{"formula": "In3Se2S", "sg": "Cm, #8", "xc": "PBE+D3(BJ)", "volume of the conventional unit cell [Å³]": 679.2, "number of atoms in the cell": 24, "volume per atom [Å³]": 28.30}
{"formula": "Tl4Ca3", "sg": "R-3, #148", "xc": "r²SCAN", "unit cell volume (hexagonal axes) [Å³]": 1206, "number of atoms in the cell": 42}
{"formula": "Ag6GaAl", "sg": "R-3", "xc": "r²SCAN", "unit-cell volume (hexagonal axes) [Å³]": 420.7, "number of atoms in the cell": 24}
{"formula": "W4Ni", "sg": "I4/m", "xc": "GGA-PBEsol", "unit cell volume (Z = 2) [Å³]": 148.4}
{"formula": "zinc-blende beryllium oxide", "xc": "AFQMC", "cell volume (8 atoms) [Å³]": 55.56, "volume per atom [Å³]": 6.946}
{"formula": "Al4W2Nb3Ti3", "sg": "I4/mmm, #139", "xc": "HSE", "unit cell volume (Z = 2) [Å³]": 391.2}
{"formula": "ZnMg3O4", "sg": "Pmmm, #47", "xc": "SevenNet-0 (machine-learned potential)", "unit-cell volume [Å³]": 78.26, "number of formula units Z": 1, "volume per atom [Å³]": 9.783}
{"formula": "Zr3Sc13", "sg": "Amm2, #38", "xc": "r²SCAN", "volume of the unit cell [Å³]": 786.2, "number of formula units Z": 2}
{"formula": "CoRh5", "sg": "P-3m1, #164", "xc": "r²SCAN", "remark": "doubtful", "volume of the unit cell [Å³]": 80.23, "number of formula units Z": 1}
{"formula": "Ca2PtLi", "sg": "Cm", "xc": "GGA-PBEsol", "volume of the unit cell (8 atoms) [Å³]": 214.3, "volume per atom [Å³]": 26.78}
{"formula": "CoCs2Cl4F2", "sg": "I4/mmm, #139", "xc": "HSE", "remark": "doubtful: the cell isn't fully relaxed", "unit cell volume [Å³]": 502.6, "number of formula units Z": 2}
{"formula": "RhMo3Ta4", "sg": "Pmmm, #47", "xc": "r²SCAN", "cell volume V (8 atoms) [Å³]": 131.4}
{"formula": "Ti4GeSi", "sg": "I422, #97", "xc": "DFT-LDA", "cell volume [Å³]": 180.2, "number of formula units Z": 2}
{"formula": "PbZr3", "sg": "P63/mmc, #194", "xc": "HSE", "unit-cell volume [Å³]": 181.6, "number of formula units Z": 2}
{"formula": "MoTe2O7", "sg": "P21/c", "xc": "r2SCAN+rVV10", "unit cell volume [Å³]": 576.0, "number of formula units Z": 4}
{"formula": "Ti2V2CN", "sg": "Pm, #6", "xc": "GGA-PBEsol", "remark": "doubtful: it relaxed to a cell whose proportions differ from the given one's by over 8%", "unit cell volume (Z = 1) [Å³]": 68.21}
{"formula": "Cu3Fe2Ge", "sg": "P63/mmc, #194", "xc": "MS2", "conventional cell volume [Å³]": 146.3, "number of formula units Z": 2}
{"formula": "MoFeMg2N4", "sg": "Pc, #7", "xc": "r²SCAN", "unit cell volume [Å³]": 199.8, "number of formula units Z": 2}
{"formula": "rock-salt yttrium monoselenide", "xc": "PET-MAD-S 1.6 (machine-learned potential)", "unit cell volume [Å³]": 191.2, "number of atoms in the cell": 8}
{"formula": "rhombohedral K2Sn2O3", "sg": "R-3m", "xc": "r²SCAN", "volume of the unit cell (hexagonal axes, 21 atoms) [Å³]": 446.6}
{"formula": "AuPd2Mg", "sg": "I4/mmm, #139", "xc": "r²SCAN", "cell volume [Å³]": 253.1, "number of formula units Z": 4}
{"formula": "CrW3Ta2N6", "sg": "C2/m, #12", "xc": "GGA-PBEsol", "unit cell volume [Å³]": 237.1, "number of formula units Z": 2, "volume per atom [Å³]": 9.880}
{"formula": "Zr2GeSiO8", "sg": "I-4, #82", "xc": "GGA-PBEsol", "conventional cell volume [Å³]": 242.4, "number of formula units Z": 2, "volume per atom [Å³]": 10.10}
{"formula": "Nb2Te", "sg": "C2/m, #12", "xc": "r²SCAN", "unit cell volume [Å³]": 533.3, "number of atoms in the cell": 24, "volume per atom [Å³]": 22.22}
{"formula": "Hg2Cd2MgSe5", "sg": "I-4m2, #119", "xc": "GGA-PBEsol", "unit cell volume [Å³]": 560.0, "number of atoms in the cell": 20}
{"formula": "3C-silicon carbide", "sg": "F-43m, #216", "xc": "GGA-PBEsol", "unit cell volume (Z = 4) [Å³]": 83.98}
{"formula": "NaSmP2S6", "sg": "P21/c", "xc": "AM05", "unit cell volume (40 atoms) [Å³]": 890.4}
{"formula": "SnHgCuAuS4", "sg": "I-4, #82", "xc": "HSE", "unit cell volume (Z = 2) [Å³]": 365.6, "volume per atom [Å³]": 22.85}
{"formula": "Ni3Ru", "sg": "I4/mmm, #139", "xc": "r2SCAN+rVV10", "cell volume V [Å³]": 88.82, "number of formula units Z": 2}
{"formula": "HfOs2", "sg": "P63/mmc", "xc": "r²SCAN", "unit-cell volume (Z = 4) [Å³]": 198.1}
{"formula": "AlGa2PAs2", "sg": "Imm2, #44", "xc": "GGA-PBE", "cell volume V [Å³]": 275.0, "number of formula units Z": 2}
{"formula": "Ag4Rb2KCsTe4", "sg": "I4mm, #107", "xc": "MACE-MPA-0 (machine-learned potential)", "cell volume V [Å³]": 826.4, "number of formula units Z": 2}